DFT results

trigonal AuMgBa₂ in P3m1, No. 156
functional: SG4
ρλ along the c-axis: 19.98 10⁻¹⁶ Ω m²

hexagonal ordered ZrCuGa₀.₅Al₀.₅ in P-6m2, No. 187, with the lattice vectors of Zr₂Pt₂GaAl
functional: PBEsol
ρλ along the c-axis: 4.311 10⁻¹⁶ Ω m²